{"formula": "Y2NiZnSi2", "sg": "Pmm2, orthorhombic", "xc": "r2SCAN", "wavelength (dip in reflectance) [nm]": 470, "reflectance (dip in reflectance) [%]": 24}
{"formula": "Sc4Ga3Si", "sg": "Pmm2, orthorhombic", "xc": "r2SCAN", "remark": "the magnetic order is undecided", "largest atomic moment [μB]": 0.07, "magnetisation [T]": 0.04, "size of the spin polarisation at Fermi level [%]": 0.00, "lead of parallel spins over the best other order [meV per magnetic atom]": 1}
{"formula": "Y2V3Ge4", "sg": "P21/c, monoclinic", "xc": "r2SCAN", "states at the Fermi level per eV per atom of its element (Y 4d)": 0.35, "states at the Fermi level per eV per atom of its element (V 3d)": 0.70, "states at the Fermi level per eV per atom of its element (Ge 4s)": 0.006, "states at the Fermi level per eV per atom of its element (Ge 4p)": 0.11}
{"formula": "Fr2NaRh3F12", "sg": "R-3m, rhombohedral", "xc": "r2SCAN", "formation energy [eV/atom]": -2.27}
{"formula": "PuPO4", "sg": "P21/c, monoclinic", "xc": "r2SCAN", "highest phonon frequency [cm-1]": 1156, "highest longitudinal phonon frequency at gamma [cm-1]": 1154, "mean phonon frequency [cm-1]": 456, "Debye temperature of the mean phonon frequency [K]": 874, "widest phonon gap [cm-1]": 309, "zero point energy [meV/atom]": 84.8}
{"formula": "MgCd2Te3", "sg": "Cc, monoclinic", "case": "Te-site vacancy (V(Te)), Wyckoff position 4a (0.37, 0.08, 0.12)", "xc": "HSE06", "remark": "further charges may be stable", "transition level above valence band (+2/0) [eV]": 1.20, "transition level below conduction band (+2/0) [eV]": 0.95, "transition level above valence band (0/-2) [eV]": 1.99, "transition level below conduction band (0/-2) [eV]": 0.16}
{"formula": "HgCN2", "sg": "P21/c, monoclinic", "xc": "r2SCAN+rVV10", "elastic constant (C11) [GPa]": 102, "elastic constant (C12) [GPa]": 46.9, "elastic constant (C13) [GPa]": 32.7, "elastic constant (C22) [GPa]": 98.3, "elastic constant (C23) [GPa]": 31.8, "elastic constant (C33) [GPa]": 37.8}
{"formula": "Ca3AlN3", "sg": "P21/c, monoclinic", "case": "H at an interstitial site (H(i)), at the allowed chemical potentials that minimize its formation energy", "xc": "r2SCAN with HSE06 band edges", "remark": "further charges may be stable", "formation energy with Fermi level at valence band top (charge +1) [eV]": -0.98, "formation energy with Fermi level at valence band top (charge -1) [eV]": 3.88}
{"formula": "MgFeF5", "sg": "P21/c", "xc": "r2SCAN+U", "hole mass (along a) [m_e]": 11, "hole mass (along b) [m_e]": 15}
{"formula": "Li3CrV4O8", "sg": "C2/m, monoclinic", "xc": "HSE06", "sizes of the largest moments within atomic spheres (Cr) [μB]": 2.44, "sizes of the largest moments within atomic spheres (V) [μB]": 2.03}
{"formula": "Nd2PmIn3Te6", "sg": "C2/m", "xc": "r2SCAN+rVV10", "formation energy [eV/atom]": -1.16}
{"formula": "InAs0.3125P0.6875/In0.4375Al0.5625As heterojunction, (001) orientation, at the in-plane lattice constant of InP", "xc": "HSE06 + SOC", "electron barrier from the first layer into the second [eV]": 0.467, "hole barrier from the first layer into the second [eV]": 0.041, "calculated first layer's gap [eV]": 1.020, "calculated second layer's gap [eV]": 1.528}
{"formula": "La2MnRh4As3", "sg": "P-4m2, tetragonal", "xc": "r2SCAN", "net magnetic moment [μB/atom]": 0.00}
{"formula": "Mn3Fe4Co2Ni", "sg": "Pmmm, orthorhombic", "case": "(110) slab, film 8.0 angstroms in thickness", "xc": "PBEsol", "remark": "doubtful", "mean distance to the nearest neighbour [Å]": 2.391, "distance between the film's outermost nuclei [Å]": 6.097, "shortest distance between two atoms [Å]": 2.361}
{"formula": "CaZnS2", "sg": "Pmn21, orthorhombic", "xc": "r2SCAN+rVV10", "volume [Å³/atom]": 20.9}
{"formula": "Ca4In3", "sg": "R-3, rhombohedral", "case": "neutral Ca-site vacancy (V(Ca)) (next to 2 Ca and 6 In), 28 atoms per supercell", "xc": "HISS", "density of states within about 0.4 eV of the Fermi level [states/eV per atom]": 0.402}